- GaPd₇Ge₂ in I4/mmm: r2SCAN E above hull 40 meV/atom, cohesive energy per atom 4.42 eV atom⁻¹, N(EF) 0.29 per eV per atom, bare Sommerfeld coefficient 6.9 mJ/(mol K²), ρ 10.18 g/cm³
- Fe₈NbTa₃ in R3m: r2SCAN E above hull 4 meV/atom, cohesive energy per atom 5.70 eV atom⁻¹, N(EF) 0.99 per eV per atom, bare Sommerfeld coefficient 28.1 mJ/(mol K²), ρ 11.11 g/cm³, formation enthalpy with spin-orbit coupling -0.070 eV atom⁻¹
- GaPt₃Ti in C2/c: r2SCAN E above hull 37 meV/atom, cohesive energy per atom 5.75 eV atom⁻¹, N(EF) 0.38 per eV per atom, bare Sommerfeld coefficient 4.45 mJ/(mol K²), ρ 15.52 g/cm³, formation enthalpy with spin-orbit coupling -0.810 eV atom⁻¹
- Cu₆Ge₅ in C2/c: r2SCAN E above hull 107 meV/atom, cohesive energy per atom 3.78 eV atom⁻¹, N(EF) 0.33 per eV per atom, bare Sommerfeld coefficient 8.7 mJ/(mol K²), ρ 7.61 g/cm³
- Ni₂ScYB₂C₂ in P4mm: r2SCAN E above hull 26 meV/atom, cohesive energy per atom 6.23 eV atom⁻¹, N(EF) 0.17 per eV per atom, bare Sommerfeld coefficient 3.20 mJ/(mol K²), ρ 5.42 g/cm³
- Al₉Ag₄La₁₁ in Cmmm: r2SCAN E above hull 71 meV/atom, cohesive energy per atom 3.98 eV atom⁻¹, N(EF) 0.58 per eV per atom, bare Sommerfeld coefficient 32.6 mJ/(mol K²), ρ 5.71 g/cm³
- La2YGe2 in C2/m: r2SCAN E above hull 96 meV/atom, cohesive energy per atom 4.79 eV atom⁻¹, N(EF) 0.40 per eV per atom, bare Sommerfeld coefficient 4.65 mJ/(mol K²), ρ 5.99 g/cm³
- Bi₄In₂SrBa₂ in C2/m: r2SCAN+rVV10 E above hull 0.0 meV/atom, cohesive energy per atom 3.23 eV atom⁻¹, N(EF) 0.20 per eV per atom, bare Sommerfeld coefficient 4.14 mJ/(mol K²), ρ 7.33 g/cm³, formation enthalpy with spin-orbit coupling -0.795 eV atom⁻¹
- Rh₂Zr₇Hf₂ in C2/m: r2SCAN E above hull 116 meV/atom, cohesive energy per atom 6.00 eV atom⁻¹, N(EF) 1.20 per eV per atom, bare Sommerfeld coefficient 31.2 mJ/(mol K²), ρ 8.42 g/cm³, formation enthalpy with spin-orbit coupling -0.232 eV atom⁻¹
- AuAgCu₄ in F4̄3m: r2SCAN E above hull 64 meV/atom, cohesive energy per atom 3.61 eV atom⁻¹, N(EF) 0.30 per eV per atom, bare Sommerfeld coefficient 4.26 mJ/(mol K²), ρ 11.47 g/cm³, formation enthalpy with spin-orbit coupling 0.032 eV atom⁻¹
- La₄GeSb in P2₁/m: r2SCAN E above hull 72 meV/atom, cohesive energy per atom 4.55 eV atom⁻¹, N(EF) 0.69 per eV per atom, bare Sommerfeld coefficient 9.72 mJ/(mol K²), ρ 6.27 g/cm³, formation enthalpy with spin-orbit coupling -0.857 eV atom⁻¹
- AlGa₃Sc₂ in P6₃/mmc: r2SCAN E above hull 47 meV/atom, cohesive energy per atom 3.92 eV atom⁻¹, N(EF) 0.49 per eV per atom, bare Sommerfeld coefficient 6.90 mJ/(mol K²), ρ 5.21 g/cm³
- Sc₄N₃ in R3̄m: r2SCAN E above hull 12 meV/atom, cohesive energy per atom 6.23 eV atom⁻¹, N(EF) 0.25 per eV per atom, bare Sommerfeld coefficient 4.20 mJ/(mol K²), ρ 3.94 g/cm³
- HfNiBaS₃ in P2₁/m: r2SCAN E above hull 81 meV/atom, cohesive energy per atom 5.35 eV atom⁻¹, N(EF) 0.14 per eV per atom, bare Sommerfeld coefficient 1.98 mJ/(mol K²), ρ 6.09 g/cm³, formation enthalpy with spin-orbit coupling -1.700 eV atom⁻¹
- Zn₂Pd₃Fe in P4/mmm: r2SCAN E above hull 22 meV/atom, cohesive energy per atom 3.74 eV atom⁻¹, N(EF) 0.45 per eV per atom, bare Sommerfeld coefficient 6.36 mJ/(mol K²), ρ 10.09 g/cm³
- AgCu₃Sr₂P₄ in P4̄m2: r2SCAN E above hull 81 meV/atom, cohesive energy per atom 3.75 eV atom⁻¹, N(EF) 0.38 per eV per atom, bare Sommerfeld coefficient 9.1 mJ/(mol K²), ρ 5.63 g/cm³
- Rh₄TaTi₅ in P4/mmm: r2SCAN E above hull 40 meV/atom, cohesive energy per atom 5.97 eV atom⁻¹, N(EF) 0.92 per eV per atom, bare Sommerfeld coefficient 21.6 mJ/(mol K²), ρ 9.06 g/cm³, formation enthalpy with spin-orbit coupling -0.656 eV atom⁻¹
- W₂V₁₁ in R3̄m: r2SCAN E above hull 56 meV/atom, cohesive energy per atom 5.16 eV atom⁻¹, N(EF) 0.59 per eV per atom, bare Sommerfeld coefficient 17.9 mJ/(mol K²), ρ 8.46 g/cm³, formation enthalpy with spin-orbit coupling 0.026 eV atom⁻¹
- Cu₂Fe in I4/mmm: r2SCAN E above hull 100 meV/atom, cohesive energy per atom 4.05 eV atom⁻¹, N(EF) 0.49 per eV per atom, bare Sommerfeld coefficient 3.42 mJ/(mol K²), ρ 8.67 g/cm³
- Ti₂GeC in R3̄m: r2SCAN E above hull 74 meV/atom, cohesive energy per atom 6.03 eV atom⁻¹, N(EF) 0.54 per eV per atom, bare Sommerfeld coefficient 5.12 mJ/(mol K²), ρ 5.58 g/cm³ [lab value: Ti2GeC (MAX phase, P63/mmc): Sommerfeld coefficient = 4.8 mJ/(mol K²) (low-temperature heat capacity); Ti2GeC (P63/mmc): density = 5.68 g/cm³ (theoretical density from lattice parameters)]
- Sn₆Ir₇Zr₄ in Im3̄m: r2SCAN E above hull 126 meV/atom, cohesive energy per atom 6.00 eV atom⁻¹, N(EF) 0.30 per eV per atom, bare Sommerfeld coefficient 12.1 mJ/(mol K²), ρ 12.82 g/cm³, formation enthalpy with spin-orbit coupling -0.555 eV atom⁻¹
- Cu₃PdY₂Ge₄ in P4̄m2: r2SCAN E above hull 50 meV/atom, cohesive energy per atom 4.53 eV atom⁻¹, N(EF) 0.31 per eV per atom, bare Sommerfeld coefficient 7.3 mJ/(mol K²), ρ 7.41 g/cm³
- Zn₄Au₈La in I4/mmm: r2SCAN E above hull 3 meV/atom, cohesive energy per atom 3.26 eV atom⁻¹, N(EF) 0.32 per eV per atom, bare Sommerfeld coefficient 9.8 mJ/(mol K²), ρ 14.2 g/cm³, formation enthalpy with spin-orbit coupling -0.401 eV atom⁻¹
- AlZn₂PdSc₄ in R3̄m: r2SCAN E above hull 8 meV/atom, cohesive energy per atom 3.90 eV atom⁻¹, N(EF) 0.54 per eV per atom, bare Sommerfeld coefficient 10.08 mJ/(mol K²), ρ 4.97 g/cm³
- ZrBeTe in Cmmm: r2SCAN+rVV10 E above hull 37 meV/atom, cohesive energy per atom 4.86 eV atom⁻¹, N(EF) 0.26 per eV per atom, bare Sommerfeld coefficient 1.83 mJ/(mol K²), ρ 5.65 g/cm³, formation enthalpy with spin-orbit coupling -0.729 eV atom⁻¹
- Pd₆RhCr in P4/mmm: r2SCAN E above hull 53 meV/atom, cohesive energy per atom 4.22 eV atom⁻¹, N(EF) 1.07 per eV per atom, bare Sommerfeld coefficient 20.16 mJ/(mol K²), ρ 11.16 g/cm³
- Zn₇Fe in Fm3̄m: r2SCAN E above hull 27 meV/atom, cohesive energy per atom 1.86 eV atom⁻¹, N(EF) 0.28 per eV per atom, bare Sommerfeld coefficient 5.20 mJ/(mol K²), ρ 7.86 g/cm³ [lab value: Zn7Fe (δ1, P63/mmc): density = 7.25 g/cm³]
- Cu₂Pd₇Fe₂ in C2/m: r2SCAN E above hull 92 meV/atom, cohesive energy per atom 4.24 eV atom⁻¹, N(EF) 0.57 per eV per atom, bare Sommerfeld coefficient 14.7 mJ/(mol K²), ρ 10.49 g/cm³
- Sc4Cr2In3C3 in C2/c: r2SCAN E above hull 38 meV/atom, cohesive energy per atom 4.88 eV atom⁻¹, N(EF) 0.32 per eV per atom, bare Sommerfeld coefficient 8.9 mJ/(mol K²), ρ 5.58 g/cm³
- ThTe₂Cl₂ in C2/m: r2SCAN+rVV10 E above hull 44 meV/atom, cohesive energy per atom 4.50 eV atom⁻¹, N(EF) 0.19 per eV per atom, bare Sommerfeld coefficient 2.30 mJ/(mol K²), ρ 5.82 g/cm³, formation enthalpy with spin-orbit coupling -1.705 eV atom⁻¹
- Ga₂Au₃La₂ in Cmcm: r2SCAN E above hull 59 meV/atom, cohesive energy per atom 4.19 eV atom⁻¹, N(EF) 0.59 per eV per atom, bare Sommerfeld coefficient 9.73 mJ/(mol K²), ρ 10.52 g/cm³, formation enthalpy with spin-orbit coupling -0.817 eV atom⁻¹
- AgCeI₆ in P1̄: r2SCAN+rVV10 E above hull 79 meV/atom, cohesive energy per atom 2.85 eV atom⁻¹, N(EF) 0.24 per eV per atom, bare Sommerfeld coefficient 4.56 mJ/(mol K²), ρ 5.18 g/cm³, formation enthalpy with spin-orbit coupling -0.822 eV atom⁻¹